C16H20CaO12P2 [P-1] by r2SCAN with spin–orbit coupling => r2SCAN band gap with spin-orbit coupling 3.49 eV
LiCaAlN2 [P21/c] by r2SCAN with spin–orbit coupling => r2SCAN band gap with spin-orbit coupling 3.27 eV
beta-CuI [P-3m1] by r2SCAN with spin–orbit coupling => r2SCAN band gap with spin-orbit coupling 1.91 eV; vs observed: CuI (cubic (Td)): band gap 3.12 eV (single crystal, direct)
Hg₂SIBr [C2/m] by r2SCAN with spin–orbit coupling => r2SCAN band gap with spin-orbit coupling 1.38 eV
yttrium cadmium chloride (Y₂CdCl₈) [C2/m] by r2SCAN with spin–orbit coupling => r2SCAN band gap with spin-orbit coupling 4.18 eV
Mg2TeSe [Cm] by r2SCAN with spin–orbit coupling => r2SCAN band gap with spin-orbit coupling 2.69 eV
SrLaCuSe3 [P21/m] by r2SCAN with spin–orbit coupling => r2SCAN band gap with spin-orbit coupling 0.87 eV
barium calcium zirconium oxide (Ba₄CaZr₅O₁₅) [Cmmm] by r2SCAN with spin–orbit coupling => r2SCAN band gap with spin-orbit coupling 3.71 eV
Ge₂TeSe [R3m] by r2SCAN with spin–orbit coupling => r2SCAN band gap with spin-orbit coupling 0.16 eV
C₁₀H₁₈O₂ [P2₁] by r2SCAN with spin–orbit coupling => r2SCAN band gap with spin-orbit coupling 4.13 eV
TlRh(SO₄)₂ [C2/m] by r2SCAN with spin–orbit coupling => r2SCAN band gap with spin-orbit coupling 1.74 eV
silver vanadium tungsten oxide (AgVWO₆) [P-31c] by r2SCAN with spin–orbit coupling => r2SCAN band gap with spin-orbit coupling 0.65 eV
Rb₂Sr₂TeO₆ [C2/m] by r2SCAN with spin–orbit coupling => r2SCAN band gap with spin-orbit coupling 2.93 eV
Ba2HfZrO6 [Fm-3m] by r2SCAN with spin–orbit coupling => r2SCAN band gap with spin-orbit coupling 3.88 eV
Pa2N3F [C2/m] by r2SCAN with spin–orbit coupling => r2SCAN band gap with spin-orbit coupling 1.95 eV
barium rhodium protactinium oxide (Ba₂RhPaO₆) [Fm-3m] by r2SCAN with spin–orbit coupling => r2SCAN band gap with spin-orbit coupling 2.17 eV